Computed values

r²SCAN+rVV10 gives NpRbCl2F6 [Immm, #71] a magnetic moment of 0.20 μB/atom. r2SCAN gives Na3Ce3TiS8 [R-3m] a magnetic moment of 0.20 μB/atom.